Simulation summary

* B4 Mn3 W1 (space group Pm): r2SCAN meta-GGA W-site V$_{zz}$ -8.33 ×10²¹ V/m², tungsten electric field gradient (EFG) asymmetry parameter 0.58
* amorphous Zn$_{0.52}$In$_{0.33}$Si$_{0.15}$O$_{1.315}$: r²SCAN+rVV10 (remark: a learned potential made the glass) harmonic specific heat at 100 K 0.210 J/(g K), harmonic specific heat at 150 K 0.298 J/(g K), harmonic specific heat at 200 K 0.366 J/(g K), harmonic specific heat at 250 K 0.416 J/(g K), harmonic specific heat at 300 K 0.453 J/(g K), harmonic specific heat at 400 K 0.501 J/(g K)